DFT results

monoclinic AuSb₃O₆ (#10)
functional: GGA-PBEsol
remark: doubtful: the gap is so narrow that the bands may be inverted
CBM effective mass: 0.93 m_0

Sn4Si3C (P3m1), +2.25% biaxial strain in the (0001) plane
functional: rSCAN
average DOS within approximately ±0.2 eV of the Fermi level: 0.088 states/eV per atom

tetragonal CsRb₂CdH₅ (#140)
functional: r²SCAN
atomic volume: 22 Å3/atom

Cs2VBr5 (I4mm)
functional: r²SCAN+U+rVV10
depth of the other spin channel's band edge below the valence band maximum: 0.52 eV
opposite-spin conduction band edge above the CBM: 1.22 eV

Sr5Bi2O2 (P4/mmm), at 300 K
functional: r²SCAN+rVV10
lattice contribution to the thermal conductivity along a within one grain of size 100 nm: 2.2 W/(m K)
lattice thermal conductivity κL of an individual 100 nm crystallite along the b axis: 2.2 W/(m K)
lattice contribution to the thermal conductivity along c within one grain of size 100 nm: 1.6 W/(m K)

tetragonal Zr₄InGa (#124)
functional: r²SCAN
ħω_p (intraband, unscreened): 3.57 eV
lowest principal unscreened plasma frequency: 3.14 eV
lowest plasmon energy: 15.48 eV
solar absorptivity of the opaque material: 44 %
light transmittance τv of a 10 nm layer: 28 %
bandwidth of hyperbolic dispersion: 0.00 eV

Zr2FePtSb2 (I-42d)
functional: r²SCAN
√⟨u²⟩ per Cartesian component for Zr at 298 K: 0.064 Å
√⟨u²⟩ per Cartesian component for Fe at 298 K: 0.065 Å
√⟨u²⟩ per Cartesian component for Pt at 298 K: 0.064 Å
√⟨u²⟩ per Cartesian component for Sb at 298 K: 0.064 Å

filled skutterudite EuFe₄P₁₂
functional: r²SCAN
√⟨u²⟩ per Cartesian component for Eu at 298 K: 0.071 Å
√⟨u²⟩ per Cartesian component for Fe at 298 K: 0.050 Å
√⟨u²⟩ per Cartesian component for P at 298 K: 0.060 Å